Computed values

La2TiPt3Ge4 (P-4m2, #115) | DFT-r2SCAN | cell volume: 197.1 Å³ | number of formula units Z: 1
La3Ga (Pm-3m, #221) | PET-OMat-S (machine-learned potential) | cell volume: 120.6 Å³ | number of formula units Z: 1
PtNiAs (P4/nmm, #129) | PET-OMat-S (machine-learned potential) | cell volume: 86.85 Å³ | number of formula units Z: 2
LiY2S3 (C2/m, #12) | DFT-r2SCAN | cell volume (24 atoms): 492.5 Å³
IrBe2 (I4/mmm, #139) | rev-vdW-DF2 | cell volume (Z = 2): 60.48 Å³
Tl2ZnCl8 (C2/m, #12) | r2SCAN+rVV10 | cell volume (22 atoms): 569.8 Å³
hexagonal Mg2Ni | DFT-PBE | cell volume (Z = 6): 308.8 Å³ | volume per atom: 17.16 Å³
PbSbNO2 (P4/mmm) | DFT-r2SCAN | cell volume: 66.45 Å³ | number of atoms in the cell: 5 | volume per atom: 13.29 Å³
AgGa2As (P4/mmm, #123) | r2SCAN+rVV10 | cell volume: 72.72 Å³ | number of atoms in the cell: 4
Li2GeSeS2 (Cc, #9) | DFT-PBE | cell volume (Z = 4): 527.8 Å³
Ta4IrC3 (P63/mmc, #194) | DFT-r2SCAN | cell volume (16 atoms): 200.3 Å³
CaPdTe (F-43m, #216) | WC | cell volume (12 atoms): 286.3 Å³ | volume per atom: 23.86 Å³
Nb3TaTi4 (P4/mmm, #123) | DFT-PBEsol | cell volume: 134.3 Å³ | number of formula units Z: 1
LaSnSe (I4/mmm, #139) | DFT-PBEsol | cell volume (Z = 4): 328.6 Å³
HfPdCu (P4/nmm) | DFT-r2SCAN | cell volume: 95.89 Å³ | number of formula units Z: 2
MgHg2Zn3Te6 (P3m1, #156) | DFT-r2SCAN | cell volume (Z = 1): 380.4 Å³
Zn3ZrTi2N6 (P31m, #157) | r2SCANh | cell volume: 133.3 Å³ | number of atoms in the cell: 12
CoNi2In (P4/mmm, #123) | DFT-PBEsol | cell volume: 50.64 Å³ | number of formula units Z: 1
HfZrAl5Si (Pmm2, #25) | DFT-r2SCAN | cell volume: 133.7 Å³ | number of atoms in the cell: 8
Nb10FeCo (I4/mmm, #139) | SevenNet-0 (machine-learned potential) | cell volume: 409.8 Å³ | number of atoms in the cell: 24
Co7Ag (P-6m2) | MACE-MPA-0 (machine-learned potential) | cell volume (8 atoms): 94.56 Å³ | volume per atom: 11.82 Å³
K2GaAlTe4 (C2, #5) | r2SCAN+rVV10 | cell volume: 566.9 Å³ | number of formula units Z: 2
HgMn3Te4 (P-3m1, #164) | DFT-PBE | cell volume (8 atoms): 210.5 Å³
Fe2Ir (Cmcm, #63) | DFT-r2SCAN | cell volume: 156.5 Å³ | number of atoms in the cell: 12
La2Cu2MgO6 (I4/mmm, #139) | r2SCAN+U | cell volume (22 atoms): 268.0 Å³
Ge2NBr (Pmn21) | DFT (LDA) | cell volume: 143.5 Å³ | number of formula units Z: 2
Heusler Co2FeIn (Fm-3m) | DFT-r2SCAN | cell volume (Z = 4): 209.8 Å³
NbV2In3 (C2/m, #12) | DFT-PBEsol | cell volume: 210.2 Å³ | number of atoms in the cell: 12
C8H12N4 (P-1, #2) | r2SCAN+D3(BJ) | cell volume: 222.6 Å³ | number of formula units Z: 1
YHf2In4 (I4/mmm, #139) | DFT-r2SCAN | cell volume (Z = 2): 328.7 Å³
Ni5AgIn9 (P31m) | MACE-MPA-0 (machine-learned potential) | cell volume: 285.8 Å³ | number of atoms in the cell: 15 | volume per atom: 19.05 Å³
(C4H4N2)(C2I2) (P-1) | r2SCAN+rVV10 | cell volume: 211.4 Å³ | number of formula units Z: 1 | volume per atom: 15.10 Å³